First-principles data

When Ni3Pd2Cu3 [P4mm, tetragonal] (double counting: fixed, bands: r2scan, kelvin: 600) is calculated with r2SCAN+DMFT at 600 K with a fixed double counting, the minimum of the magnetic-ion character at the VBM and at the CBM (DMFT, 0 if gapless or if the gap is set by a wide band) is 0.00 % and the electronic heat capacity coefficient by DMFT is 57.6 mJ/(mol K²).

When TaVIr6Al4 [I4/mmm, tetragonal] is calculated with PBEsol+DMFT, the electronic specific heat coefficient is 14.33 mJ/(mol K²).